Computed values

Compound & Symmetry & Functional & Germanium 4p occupation number per atom & Centre of gravity of the occupied Ge 4p states with respect to the top of the valence band [eV] & Fluorine 2p occupation number per atom & Centre of gravity of the occupied F 2p states with respect to the top of the valence band [eV] \\
\hline
Ag$_2$F$_8$GeHg & P2/m, #10 & r²SCAN & 0.7 & -6.31 & 5.6 & -4.26 \\